Computed values

Formula; Space group; Case; Functional; Remark; Result
Cd2Zn4(NH2)3F9; Cmc21; -; HSE06; -; magnetic moment 0.00 μB/atom
wurtzite MgS; P6₃mc; (11-20) face, 10.1 Å slab; TASK; -; surface ionization energy 6.81 eV
BaIrRhSi₂ (barium iridium rhodium silicide); I-4m2; (100) face, 4.1 Å slab; SevenNet-l3i5 (machine-learned potential); -; surface energy 1.10 J/m2
ordered ZnTe₀.₁₂₅Se₀.₈₇₅; F-43m; V_Se center, 24g site at (0.5, 0.25, 0.25); HSE06; further charges may be stable; "transition level above valence band (+2/0) 1.15 eV; transition level below conduction band (+2/0) 0.92 eV"
GaAlF6; R-3; Mg on Ga's site, in the growth that favours it most; r2SCAN with HSE06 band edges; further charges may be stable; formation energy with Fermi level at valence band top (charge -1) 4.02 eV
RuAs₄ (ruthenium arsenide); P-1; -; r2SCAN shifted to the HSE06 gap; -; "refractive index at long wavelengths 4.10; electronic permittivity 16.8; refractive index at 589 nm 5.06; birefringence at long wavelengths 0.240; birefringence at 589 nm 0.766; onset of direct absorption at 1 per μm 1.49 eV"
In (101)–1L GaTe interface; -; -; r2SCAN+rVV10; -; "unrelaxed work of separation 0.337 J/m²; spacing 3.413 Å; work function of the contact 3.901 eV; change of vacuum level on adding the sheet 0.033 eV"
Pb2O(SeO4); C2/m; -; r2SCAN; -; "electron density of states mass 0.93 m_e; effective density of conduction states at 300 K 2.2e+19 per cm³; distance to the next conduction band 0.32 eV; hole mass 2.0 m_e; hole density of states mass 3.3 m_e; effective density of valence states at 300 K 1.5e+20 per cm³"
PdCu4Ge; C2/m; -; r2SCAN; -; "permittivity at 633 nm (ε1) -10; permittivity at 633 nm (ε2) 12"
BaCu2; P6/mmm; -; HSE06; -; lowest optical phonon at the zone centre (negative if imaginary) 96.29 cm⁻¹
Tl₃NpBr₆ (thallium neptunium bromide); P2₁/c; -; r2SCAN+U; -; "energy above hull 28 meV/atom; density 5.91 g/cm³"
Ta₃AlB₄ (tantalum aluminum boride); Pmmm; -; r2SCAN; -; formation energy -0.63 eV/atom